DFT results

Q: What does r²SCAN+rVV10 give for Ag1 At2 Tl1 [I4/mcm]?
A: The E_form is -0.37 eV atom⁻¹.